Calculated properties

Q: What does r2SCAN meta-GGA give for SrGeTeO6 in P312 (remark: signs depend on the cell's orientation)?
A: The r22 is 0.66 pm/V and the r41 is 0.04 pm/V.

Q: What does r2SCAN meta-GGA give for V6Ge5 in #72 (remark: metallic, and in good metals electrons carry most of the heat)?
A: The B/G is 1.29, the longitudinal wave speed cL is 5.96 km/s, the speed of sound (transverse waves) is 3.68 km/s, the average sound speed v_avg is 4.06 km/s, the θ_Debye is 498 K and the minimum lattice thermal conductivity is 1.3 W m⁻¹ K⁻¹.

Q: What does HSE06 + spin-orbit coupling give for n-type carriers in Ca2Al2O5 in #69?
A: The thermoelectric power at 300 K and a carrier density of 1e+18 cm⁻³ is -395 uV/K, the thermoelectric power at 300 K and a carrier density of 1e+19 cm⁻³ is -205 uV/K and the thermoelectric power at 300 K and a carrier density of 1e+20 cm⁻³ is -65 uV/K.

Q: What does HSE06 + spin-orbit coupling give for holes in In2O3 in Pbca (remark: The holes are so heavy that they may hop rather than move in bands, which the calculation assumes)?
A: The thermoelectric power at 300 K and a carrier density of 1e+18 cm⁻³ is 825 uV/K, the thermoelectric power at 300 K and a carrier density of 1e+19 cm⁻³ is 627 uV/K, the thermoelectric power at 300 K and a carrier density of 1e+20 cm⁻³ is 429 uV/K and the thermoelectric power at 300 K and a carrier density of 1e+21 cm⁻³ is 233 uV/K.

Task: estimate the r2SCAN shifted to the HSE06 gap + spin-orbit coupling result for Sr6Bi2PN in #14.
Answer: refractive index at 589 nm for light polarized along b 3.63, RI at 589 nm (vibration direction 53° from a) 3.61 and index of refraction at 589 nm for light polarized 18° from the c-axis 3.64

Q: What does r2SCAN meta-GGA give for Y8PSe4S3 in #166?
A: The atomic volume is 23 Å³ per atom.

Q: What does r2SCAN+U shifted to the HSE06 gap give for SrCrAmO4 in I4mm?
A: The ordinary-ray index of refraction at a wavelength of 589 nm is 2.16 and the nc(589 nm) is 2.24.

Task: estimate the HSE06 hybrid DFT result for the (10-11) surface of Sr3ZnNb2O9 in P-3m1 (ending in half a plane of ZnO2 over SrO, from the bulk band edges).
Answer: surface ionization potential (IP) 6.7 eV

Q: What does r2SCAN meta-GGA give for YbMgGa4 in #187?
A: The ρ (I ∥ a) at 300 K is 19 μΩ cm and the electrical resistivity along the c axis at 300 K is 42 μΩ cm.

Task: estimate the r2SCAN meta-GGA result for ZrTi2PdO in Cmcm.
Answer: calculated density 6.98 g/cm3, E_hull (compound itself excluded from the hull) 49 meV per atom, cohesive energy of the solid 5.81 eV per atom and N(EF) 0.57 per eV per atom

Q: What does r2SCAN meta-GGA give for Bi3(Se2O5)(SeO3)3F in P21?
A: The frequency of the strongest IR mode is 622 cm-1, the absolute infrared intensity of the most intense band is 1683 km/mol, the ΣI_IR is 18234 km/mol and the max. polar LO freq. is 868 cm-1.

Q: What does r2SCAN meta-GGA give for Ba5Pd2Sb in I4/mcm?
A: The number of electrons outside the atoms per formula unit is 0.05.

Task: estimate the r2SCAN meta-GGA result for Ta12NbO33 in #5.
Answer: saturation magnetisation μ_0M_s 0.018 T and spin polarisation at the Fermi level -69 %

Q: What does PBEsol+DMFT give for NaLaNiCuAs2 in #187 (-1.6% biaxial strain parallel to (0001))?
A: The largest long-lived d-shell local moment in the paramagnetic state is 0.129 μB, the largest unscreened (instantaneous) d-shell local moment is 1.007 μB and the quasiparticle mass enhancement 1/Z is 1.269.

Q: What does r2SCAN meta-GGA give for LiAlSi(100) surface in #216?
A: The surface energy is 0.7 J/m^2.

Q: What does r2SCAN + spin-orbit coupling give for holes in MgPt3O6 in Cmmm (remark: The undoped crystal's own electrons and holes change the coefficient by 10 μV/K or more up to 10¹⁹ per cm³ at 600 K and up to 10²⁰ at 900 K, and the second set's often at heavier doping and lower temperature too. Those values hang on the gap, and on giving electrons and holes the same relaxation time. r2SCAN usually makes a gap too narrow. HSE06 gives these bands a gap of 1.21 eV)?
A: The thermoelectric power at 600 K and a carrier density of 1e+18 cm⁻³ is 351 uV/K, the thermoelectric power at 600 K and a carrier density of 1e+19 cm⁻³ is 430 uV/K, the thermoelectric power at 600 K and a carrier density of 1e+20 cm⁻³ is 316 uV/K and the thermoelectric power at 600 K and a carrier density of 1e+21 cm⁻³ is 105 uV/K.

Task: estimate the r2SCAN+rVV10 result for ordered Sc2Te2.5S0.5 in #12.
Answer: nearest-neighbour Sc–S distance 2.77 Å and nearest-neighbour Sc–Te distance 2.80 Å

Q: What does DFT (PBEsol) give for ordered ZnSe0.25S0.5Te0.25 in #82?
A: The bulk modulus is 67 GPa.

Q: What does r2SCAN meta-GGA give for Co2FeGa in #225?
A: The interband ε2 at 0.5 eV is 4.9, the interband ε2 at 0.75 eV is 1.6, the interband ε2 at 1 eV is 1.7, the interband ε2 at 1.25 eV is 3.3, the interband ε2 at 1.5 eV is 18 and the interband ε2 at 2 eV is 40.

Task: estimate the r2SCAN meta-GGA result for RbRa2IO6 in #148.
Answer: effective mass of holes in the a–b plane 3.8 m_e and mh* (∥ c) 3.7 m_e

Q: What does r2SCAN, harmonic give for Y2RhSi in #38?
A: The r2SCAN frequency of the lowest optical mode at Γ (negative values denote imaginary frequencies) is 97 cm-1, the frequency of the top phonon branch at Γ at the r2SCAN level, ignoring LO-TO splitting is 308 cm-1, the ω_min at cell-doubling q-points (r2SCAN, negative if imaginary) is 66 cm-1, the frequency of the leading phonon instability in r²SCAN (negative, 0 if no mode is unstable) is 0 cm-1, the r²SCAN maximum phonon frequency ω_max is 316 cm-1 and the mean phonon wavenumber at the r²SCAN level is 155 cm-1.

Task: estimate the HSE06 hybrid DFT result for buckhornite (Pb2BiAuTe2S3).
Answer: theoretical band gap including spin-orbit coupling 0.00 eV

Q: What does rSCAN give for PtGaAgZn in P4mm (remark: doubtful)?
A: The mean Fermi velocity ⟨vF⟩ is 9.321 10⁵ m/s.

Task: estimate the r2SCAN meta-GGA result for HfTiZnGa in #119.
Answer: formation enthalpy -0.4 eV per atom

Q: What does a dielectric-dependent hybrid + spin-orbit coupling give for the interface of Ca0.5Pb0.5Zr0.5Hf0.5O3 with SrHfO3 on a (001) Ca0.5Pb0.5Zr0.5Hf0.5O3 substrate?
A: The valence band step from SrHfO3 to Ca0.5Pb0.5Zr0.5Hf0.5O3 is 1.47 eV, the theoretical band gap Eg of Ca0.5Pb0.5Zr0.5Hf0.5O3 is 4.48 eV and the theoretical band gap Eg of SrHfO3 is 6.41 eV.

Q: What does r2SCAN meta-GGA give for Mn3Pt12Al in #123?
A: The per-atom electron population of the occupied Mn(3d) states is 5.5, the barycentre of the filled part of the Mn 3d band referenced to the Fermi energy is -2.86 eV, the per-atom electron population of the occupied Pt(5d) states is 9.0, the barycentre of the filled part of the Pt 5d band referenced to the Fermi energy is -3.52 eV, the per-atom electron population of the occupied Al(3p) states is 2.1 and the barycentre of the filled part of the Al 3p band referenced to the Fermi energy is -5.07 eV.

Q: What does r2SCAN meta-GGA give for zabuyelite (Li2CO3) in #15 (at T = 300 K)?
A: The CV per unit volume is 2.63 MJ/(m³ K).

Q: What does r2SCAN meta-GGA give for YScPd4Zn2 in #166?
A: The real part of the dielectric constant at a wavelength of 633 nm is -3.3 and the imaginary relative permittivity (2nk) at 633 nm is 8.1.

Q: What does DFT (PBEsol) give for Co3In2O8(110) surface in #12 (film thickness 14.8 Å)?
A: The surface energy is 1.4 J/m^2.

Q: What does r2SCAN+U give for YbU(PO4)2 in #5?
A: The principal EFG component Vzz at the P site is 1.96 ×10²¹ V/m² and the P quadrupolar asymmetry parameter ηQ is 0.66.

Q: What does r2SCAN meta-GGA give for K3NaNp2O9 in #164?
A: The formation enthalpy is -2.5 eV per atom.

Q: What does r2SCAN meta-GGA give for Sc4As2PS in #10?
A: The Sc 3d projected DOS at the Fermi level (states/eV per Sc atom) is 0.37, the As 4s projected DOS at the Fermi level (states/eV per As atom) is 0.001, the As 4p projected DOS at the Fermi level (states/eV per As atom) is 0.063, the P 3p projected DOS at the Fermi level (states/eV per P atom) is 0.055 and the S 3p projected DOS at the Fermi level (states/eV per S atom) is 0.041.